| formula | symmetry | system | functional | remark | result |
|---|---|---|---|---|---|
| La2CeYN4 | P2/m, No. 10 | - | DFT-r2SCAN | - | real permittivity ε′ at 633 nm 6.4; optical dielectric constant (imaginary part, 633 nm) 2.1 |
| PdPtCu | I4mm, No. 107 | - | DFT-r2SCAN | - | reflectance at 450 nm 62 %; reflectance at 550 nm 68 %; reflectance at 633 nm 70 %; reflectance at 650 nm 71 % |
| BaLaGa3O7 | Cmm2, No. 35 | - | DFT-r2SCAN | - | maximum thickness-extensional electromechanical coupling k_t² 2.1 %; highest longitudinal piezoelectric charge constant 7.1 pC/N; e33,max 0.56 C/m2; maximum effective transverse piezoelectric coefficient e31,f 0.55 C/m2; maximum piezoelectric voltage constant g33 66.1 mV m/N; maximum piezoelectric energy-harvesting FOM (e31,f)²/(ε_0ε_r) 2.7 GPa |
| Pd5Ag | C2/m, No. 12 | -2% biaxial strain in the (001) plane | DFT-r2SCAN | - | largest Pd–ligand distance in the first coordination shell 2.813 Å; strain along the (001) plane normal 1.849 % |
| ZnNb6S8 | P-3, No. 147 | - | DFT-r2SCAN | - | dip position in the reflection spectrum 660 nm; reflectance at the local minimum of the reflection spectrum 39 % |
| Ag5BiO4 | P21/c | (001) surface, ending in Ag over O, from the bulk band edges | DFT-HSE06 | - | surface IP 5.53 eV |
| Pd5Al | Pnma | - | DFT-r2SCAN | - | G-modulus 54.9 GPa; Young's modulus (Y) 149 GPa; Poisson's coefficient ν 0.36; theoretical density 10.6 g/cm3; bulk modulus B 178 GPa; elastic anisotropy index Aᵁ 0.85 |
| Zr2As5 | Cmcm, No. 63 | - | r2SCAN+rVV10 | - | real permittivity ε′ at 633 nm 0.57; optical dielectric constant (imaginary part, 633 nm) 18 |
| LiLu2O3H | Immm | on the lattice of LiLa2O3H | DFT-r2SCAN | - | lowest ω_opt(Γ) (< 0 if imaginary) -299.1 cm⁻¹ |
| RbScSbH | P3m1, No. 156 | - | SevenNet-0+D3(BJ) (machine-learned potential) | - | lowest ω_opt(Γ) (< 0 if imaginary) 62.93 cm⁻¹ |
| SrGa2O4 | P21/c, No. 14 | O vacancy (VO), site 4e at 0.45 0.14 0.47, in the growth that favours it most | r2SCAN with HSE06 band edges | further charges may be stable | defect formation energy E^f for a mid-gap Fermi level 0.00 eV |
| TbAuSn | P63mc | holes | DFT-HSE06 | - | S at carrier concentration 1e+18 cm⁻³ and T = 600 K -20 μV/K; S at carrier concentration 1e+19 cm⁻³ and T = 600 K -19 μV/K; S at carrier concentration 1e+20 cm⁻³ and T = 600 K -12 μV/K; S at carrier concentration 1e+21 cm⁻³ and T = 600 K 11 μV/K |
| ScNi4Ga8 | I4/mmm, No. 139 | - | DFT-r2SCAN | - | Sc 3d PDOS at EF (states/eV/Sc atom) 0.74; Ni 3d PDOS at EF (states/eV/Ni atom) 0.45; Ga 4s PDOS at EF (states/eV/Ga atom) 0.044; Ga 4p PDOS at EF (states/eV/Ga atom) 0.16 |
| film of orthorhombic GeAsSe(001) on monoclinic HfZrO4(001) [ferroelectric hafnia (100)] | - | - | r2SCAN+rVV10 | - | work of separation 0.491 J m⁻²; minimum interfacial distance 2.94 Å; dipole-induced potential shift at the interface -0.872 eV |
| LaCu2As2O4Se2 | C2/m, No. 12 | - | DFT-r2SCAN | - | zz component of the O electric-field-gradient tensor in its principal axis system 8.17 ×10²¹ V/m²; EFG asymmetry parameter η at the O site 0.59; magnitude of the O quadrupole coupling constant 5.06 MHz; highest zero-field quadrupole resonance frequency of the O nuclei 1.43 MHz; zz component of the Se electric-field-gradient tensor in its principal axis system 2.34 ×10²¹ V/m²; EFG asymmetry parameter η at the Se site 0.79 |
| NiAl(110) on SnO2(101) (rutile structure) | - | - | r2SCAN+rVV10 | the interface didn't stay intact; this method failed its lab check | work of separation 2.48 J m⁻²; adhesion energy Wad (capped at twice the metal's surface energy) 2.48 J m⁻²; angle of contact 76 degrees |